Task: estimate the DFT (r2SCAN) result for Pb3ZrTi2O9 in Pm.
Answer: conventional cell volume (Z = 1) 201.7 Å³

Q: What does DFT (PBEsol) give for Gd1 La1 Pt4 in F-43m?
A: The unit cell volume is 453.4 Å³, the number of atoms in the cell is 24 and the volume per atom is 18.89 Å³.

Task: estimate the Stillinger-Weber (force field) result for ordered CdSe0.5S0.5 in Cmmm.
Answer: cell volume V 459.4 Å³ and number of atoms in the cell 16

Q: What does DFT (LDA) give for divanadium carbide (V2C) in R-3m?
A: The unit-cell volume (hexagonal axes) is 94.85 Å³, the number of formula units Z is 3 and the volume per atom is 10.54 Å³.

Task: estimate the DFT (PBEsol) result for Ga1 In2 Te3 in C2/m.
Answer: unit cell volume 659.0 Å³ and number of atoms in the cell 24

Task: estimate the DFT (r2SCAN) result for La3 S7 Ti1 Zn1 in P63.
Answer: conventional cell volume 560.9 Å³ and number of formula units Z 2

Q: What does DFT (r2SCAN) give for Na2AgI4 in C2/m?
A: The cell volume V (14 atoms) is 510.2 Å³.

Q: What does DFT (r2SCAN) give for Ca2Pd2Te in R-3m?
A: The conventional cell volume (hexagonal axes) is 384.4 Å³ and the number of formula units Z is 3.

Q: What does PET-OMat-S (machine-learned potential) give for Heusler HfCu2Al in Fm-3m?
A: The unit-cell volume is 238.2 Å³ and the number of formula units Z is 4.

Task: estimate the HSEsol result for Cl3 Cs5 Pt1 in P-62m.
Answer: conventional cell volume 375.3 Å³, number of atoms in the cell 9 and volume per atom 41.70 Å³

Q: What does DFT (r2SCAN) give for Ga1 Sn1 Zr1 in Cmcm?
A: The cell volume V (12 atoms) is 247.7 Å³.

Q: What does DFT (PBE) give for Al4 As3 P1 in Amm2?
A: The unit cell volume is 370.3 Å³ and the number of formula units Z is 2.

Task: estimate the DFT (r2SCAN) result for Ga3 Lu1 Te4 in I422.
Answer: volume of the unit cell 424.5 Å³, number of formula units Z 2 and volume per atom 26.53 Å³

Q: What does DFT (PBEsol) give for Mo1 Re3 S4 Te4 in R3m?
A: The cell volume V (hexagonal axes, Z = 3) is 757.4 Å³.

Task: estimate the r²SCAN+rVV10 result for WCo4Al3 in I4/mmm.
Answer: cell volume (16 atoms) 191.4 Å³

Q: What does DFT (PBEsol) give for Ga2S3 in R-3c?
A: The unit cell volume (hexagonal axes) is 538.6 Å³, the number of atoms in the cell is 30 and the volume per atom is 17.95 Å³.